DFT results

TiNbAu (space group P-3m1)
functional: LDA
formation energy: -0.3 eV per atom

β-K2CrO4
functional: r2SCAN
formation energy: -2.1 eV per atom
lab value: formation enthalpy -1383 kJ/mol, or -2.048 eV/atom (orthorhombic, 298 K)

CuTa4Te4Se4 (space group F-43m)
functional: r2SCAN
formation energy: -0.6 eV per atom

ZrNbSb (space group I4/mmm)
functional: PET-MAD-S 1.6 (machine-learned potential)
formation energy: -0.6 eV per atom